Simulation summary

| Crystal | Symmetry | Theory | Result |
|---|---|---|---|
| Sr2IrPdGa4 | Amm2, no. 38 | DFT-r2SCAN | elastic tensor component C44 19.0 GPa; elastic tensor component C55 26.3 GPa; elastic tensor component C66 51.1 GPa |
| Y2Ni2Ga3 | C2/m, no. 12 | DFT-r2SCAN | elastic tensor component C46 -12.1 GPa |
| Mg5HfPt6 | Cmmm | DFT-r2SCAN | elastic tensor component C44 88.8 GPa; elastic tensor component C55 83.2 GPa; elastic tensor component C66 73.6 GPa |
| diaspore-type gallium oxyhydroxide | - | DFT-r2SCAN | elastic tensor component C44 65.2 GPa; elastic tensor component C55 83.2 GPa; elastic tensor component C66 90.1 GPa |